Computed values

## CaCoN (P42/mmc), (001) surface, ending in half a plane of Ca over CoN
r2SCAN results
remark: The ionisation energy lies outside the usual range, so it may be wrong
depth of empty surface states below the conduction band minimum: 0.25 eV
tensile surface stress τ averaged over in-plane directions: -0.2 N/m

## Ba3Ca2Si2N6 (C2/c), (11-1) surface, ending in half a plane of Ca over N
r2SCAN results
depth of empty surface states below the conduction band minimum: 1.01 eV
tensile surface stress τ averaged over in-plane directions: 1.3 N/m

## Ba3SnP3 (P21/c), (001) surface, ending in Ba over Ba and Sn
r2SCAN+rVV10 results
depth of empty surface states below the conduction band minimum: 0.96 eV
tensile surface stress τ averaged over in-plane directions: 0.4 N/m

## SrMoSiO5 (C2/c), (100) surface, ending in O over O and SrMoSiO
r2SCAN+U results
depth of empty surface states below the conduction band minimum: 0.16 eV
tensile surface stress τ averaged over in-plane directions: 2.2 N/m

## In2Si2O7 (Fd-3m), (110) surface, ending in half a plane of InSi over 2 O
r2SCAN results
depth of empty surface states below the conduction band minimum: 0.78 eV
tensile surface stress τ averaged over in-plane directions: -2.2 N/m

## (100)-oriented MgSn2O3 surface (No. 62), O termination above MgSn and Sn
r2SCAN results
depth of empty surface states below the conduction band minimum: 0.22 eV
tensile surface stress τ averaged over in-plane directions: 0.1 N/m

## (100)-oriented RbVO3 surface (No. 57), Rb termination above O
r2SCAN results
depth of empty surface states below the conduction band minimum: 0.33 eV
tensile surface stress τ averaged over in-plane directions: -0.8 N/m

## (123)-oriented Tl2Fe3S4 surface (No. 72), 2 Fe termination above Fe
r2SCAN results
depth of empty surface states below the conduction band minimum: 0.20 eV
tensile surface stress τ averaged over in-plane directions: 0.1 N/m